{"compound": "Ca5O6Zn", "space_group": "C2/m, monoclinic", "method": "DFT-r2SCAN", "maximum phonon frequency [cm⁻¹]": 575, "highest LO phonon frequency at Γ [cm⁻¹]": 575, "average phonon wavenumber [cm⁻¹]": 285, "θD (from mean phonon frequency) [K]": 546, "width of the widest forbidden frequency range between phonon bands [cm⁻¹]": 0, "zero-point vibrational energy (ZPVE) [meV/atom]": 53.0}
{"compound": "BiSe3Y", "space_group": "R3m, rhombohedral", "method": "r2SCAN+rVV10", "maximum phonon frequency [cm⁻¹]": 228, "highest LO phonon frequency at Γ [cm⁻¹]": 228, "average phonon wavenumber [cm⁻¹]": 122, "θD (from mean phonon frequency) [K]": 235, "width of the widest forbidden frequency range between phonon bands [cm⁻¹]": 0, "zero-point vibrational energy (ZPVE) [meV/atom]": 22.7}
{"compound": "BaP2Pd4", "space_group": "Cmmm, orthorhombic", "method": "DFT-r2SCAN", "mean net atomic charge of Ba from Bader analysis [e]": 1.38, "mean net atomic charge of Pd from Bader analysis [e]": -0.15, "mean net atomic charge of P from Bader analysis [e]": -0.38}
{"compound": "CdPb5S6", "space_group": "C2/m", "method": "DFT-PBEsol", "remark": "doubtful", "ε(0)": 98.8}